compound; space group; method; result
Sc₂Fe₂Co₁₅; R3̄m, #166; r2SCAN + SOC; "MCA constant 1.24 MJ/m³; magnetic hardness parameter κ 0.82; theoretical limit of the magnetic energy product (BH)_max 458 kJ/m³; spin magnetization μ₀M 1.52 T"
SrAgF₆; P1̄, #2; r2SCAN + SOC; "MCA constant 0.27 MJ/m³; magnetocrystalline anisotropy (MCA) 0.17 meV per magnetic atom"